Calculated properties

With GFN1-xTB (tight binding), we obtain for Nb4Se3S5 (P3m1, No. 156) (remark: doubtful: it relaxed to a cell whose proportions differ from the given one's by over 8%) a volume of the conventional unit cell of 191.7 Å³ and a number of formula units Z of 1.
Calculations on Nb2Pd (Fmmm, No. 69) with HSE06 yield a unit-cell volume (12 atoms) of 199.3 Å³.